When Sm12Ni27Sb20 in Pmm2, orthorhombic is calculated with r²SCAN+rVV10, the volume of the unit cell (59 atoms) is 1084 Å³ and the volume per atom is 18.37 Å³.

We ran HSE06+D3(BJ) on Cu2VS4 in P-42m and found that its volume of the unit cell is 135.5 Å³ and its number of atoms in the cell is 7.

When ordered Ba0.5Sr0.5Au2AgZn2 in C2/m, monoclinic is calculated with DFT-PBEsol, the volume of the unit cell is 496.6 Å³ and the number of atoms in the cell is 24.

When BaLaN4 in C2 is calculated with r²SCAN+SOC, the volume of the unit cell (Z = 2) is 195.9 Å³.

When orthorhombic Bi2Se3 in Pnma is calculated with PBE+D3(BJ), the volume of the unit cell is 549.1 Å³, the number of formula units Z is 4 and the volume per atom is 27.46 Å³.

When Mg3NiO4 in Pmmn, orthorhombic is calculated with r²SCAN+U, the volume of the unit cell is 323.5 Å³ and the number of atoms in the cell is 32.

We ran BEEF-vdW on ScGe in P21/m, monoclinic and found that its volume of the unit cell (4 atoms) is 77.28 Å³.

When AgPd2Br6 in C2/c is calculated with r²SCAN+rVV10, the volume of the unit cell is 943.6 Å³ and the number of formula units Z is 4.

When MgMo2O7 in P21/c, monoclinic is calculated with DFT-r2SCAN, the volume of the unit cell is 633.6 Å³ and the number of formula units Z is 4.

We ran r²SCAN+rVV10 on K3In7Cl10 in P1, triclinic and found that its volume of the unit cell (Z = 1) is 638.0 Å³.

When spinel MnFe2O4 is calculated with LAK, the volume of the unit cell (Z = 8) is 627.2 Å³.

When ordered In0.5Al0.5P0.5Sb0.5 in R3m, rhombohedral is calculated with MACE-MPA-0+D3(BJ) (machine-learned potential), the volume of the unit cell (hexagonal axes) is 323.7 Å³ and the number of atoms in the cell is 12.

When GeBi2STe3 in R3m is calculated with r²SCAN+rVV10, the volume of the unit cell (hexagonal axes) is 641.4 Å³ and the number of atoms in the cell is 21.

We ran WC on In4P2AsSb in P3m1 and found that its volume of the unit cell (8 atoms) is 229.2 Å³.

We ran DFT-r2SCAN on Al2HfZn3 in P4/mmm, tetragonal and found that its volume of the unit cell (6 atoms) is 95.58 Å³.

We ran DFT-PBE on hcp Cu and found that its volume of the unit cell is 24.19 Å³ and its number of atoms in the cell is 2.